Simulation summary

compound	symmetry	functional	width of the transparency window above the lowest plasmon [eV]	spectral width of the hyperbolic region [eV]	chroma in the L*a*b* color space	lightness in CIE L*a*b* colour space	redness (a*)	b*
rhombohedral MgAl$_2$Zr$_6$N$_9$	#160	r²SCAN	0.32	0.28	83	87	1	83
tetragonal Ca$_4$YO$_5$	#87	r²SCAN	3.45	0.00	65	33	57	30